Simulation summary

r²SCAN run on Na2Sb2(C2O4)F6 (C2/c) finished: vibrational entropy (50 K) = 48 J/(mol K), vibrational entropy (100 K) = 133 J/(mol K), vibrational entropy (200 K) = 280 J/(mol K), vibrational entropy (298 K) = 392 J/(mol K), vibrational entropy (600 K) = 624 J/(mol K), vibrational entropy (1000 K) = 813 J/(mol K)
r²SCAN run on LaYRh4Si4 (P4/mmm, No. 123) finished: energy above hull = 1 meV/atom, cohesive energy = 6.01 eV/atom, states at Fermi level = 0.46 per eV per atom, unenhanced Sommerfeld coefficient = 10.8 mJ/(mol K²), density = 7.37 g/cm³